Task: estimate the Boltzmann equation in PBEsol result for Sn5Te6 in C2/m (temperature: 300) (remark: without scattering by electrons; metallic, and in good metals electrons carry most of the heat; the lattice part leaves out scattering by electrons, so may be too high).
Answer: mean κ_L at 300 K (BTE, PBEsol) 1.49 W/m-K, lattice thermal conductivity along the least conductive direction at 300 K (BTE, PBEsol) 1.09 W/m-K and κ_L,max/κ_L,min at 300 K from the PBEsol phonon BTE 1.93

Q: What does r²SCAN with spin–orbit coupling give for Pb2B2O5 in P1?
A: The r2SCAN band gap with spin-orbit coupling is 2.96 eV.

Q: What does DFT-r2SCAN give for Co2SrGe2 in I4/mmm?
A: The square root of the c-axis mean-square displacement (MSD) of Sr at 298 K is 0.085 Å, the u_rms,⊥c(Sr, 298 K) is 0.083 Å, the square root of the c-axis mean-square displacement (MSD) of Co at 298 K is 0.084 Å, the u_rms,⊥c(Co, 298 K) is 0.081 Å, the square root of the c-axis mean-square displacement (MSD) of Ge at 298 K is 0.098 Å and the u_rms,⊥c(Ge, 298 K) is 0.075 Å.

Task: estimate the r²SCAN+rVV10 result for WSnO3 in P21/c.
Answer: theoretical density 8.17 g/cc, E_hull (compound itself excluded from the hull) 60 meV per atom, cohesive energy (E_coh) 5.93 eV atom⁻¹ and density of states at the Fermi level 0.15 per eV per atom